{"compound": "NbFeSb", "space_group": "F-43m", "method": "LDA", "unit cell volume (12 atoms) [Å³]": 198.4, "volume per atom [Å³]": 16.54}
{"compound": "SeO2", "space_group": "Pm", "method": "r2SCAN+rVV10", "cell volume V (42 atoms) [Å³]": 697.2}
{"compound": "LaNiZn", "space_group": "P-62m", "method": "GGA-PBE", "conventional cell volume (Z = 3) [Å³]": 181.3}
{"compound": "InGaB2N3Sb", "space_group": "Cm", "method": "HSE", "cell volume V [Å³]": 265.7, "number of atoms in the cell": 16, "volume per atom [Å³]": 16.60}
{"compound": "RuCo", "space_group": "P3m1", "method": "GGA-PBEsol", "cell volume V (16 atoms) [Å³]": 190.5}
{"compound": "Ca7Ge4Cl28", "space_group": "P-1", "method": "r2SCAN+rVV10", "cell volume (39 atoms) [Å³]": 1153}
{"compound": "diamond cubic Si", "space_group": "Fd-3m", "method": "r²SCAN", "unit-cell volume [Å³]": 161.8, "number of atoms in the cell": 8, "volume per atom [Å³]": 20.23}
{"compound": "Ti2Au2AlTl", "space_group": "P-4m2", "method": "GGA-PBEsol", "unit cell volume (Z = 1) [Å³]": 117.5}